wakefieldite (CeVO4) / r2SCAN+U / magnetic moment 0.00 μB per formula unit
Sn2NiF6 (P-3) / DFT-LDA (remark: other calculations of this phase find no net moment) / magnetic moment 2.00 μB per formula unit
Ce2PSe (I4_1/amd) / r²SCAN (remark: the magnetic order is undecided) / magnetic moment 2.19 μB per formula unit
La6Si2C (P2_1/c) / r²SCAN / magnetic moment 3.66 μB per formula unit
Ca2Si3O8 (C2/m) / r²SCAN / magnetic moment 0.00 μB per formula unit
Ba6SrI14 (R-3) / r²SCAN / magnetic moment 0.00 μB per formula unit
spinel ZnSc2S4 / r²SCAN / magnetic moment 0.00 μB per formula unit
Na3BS3 (R32) / GGA-PBE / magnetic moment 0.00 μB per formula unit